{"compound": "Mg2Hg2STe3", "space_group": "R3m, no. 160", "method": "SevenNet-l3i5 (machine-learned potential)", "unit cell volume (hexagonal axes, 24 atoms) [Å³]": 794.1, "volume per atom [Å³]": 33.09}
{"compound": "Nd3Fe2CoAl6", "space_group": "R-3m", "method": "PBE", "volume of the conventional unit cell (hexagonal axes, 36 atoms) [Å³]": 669.2}
{"compound": "Cu15O8", "space_group": "R-3m, no. 166", "method": "r2SCAN", "unit-cell volume (hexagonal axes, Z = 3) [Å³]": 877.0}
{"compound": "Cu2ZnSnO4", "space_group": "P-3m1", "method": "LDA", "unit cell volume [Å³]": 101.0, "number of atoms in the cell": 8}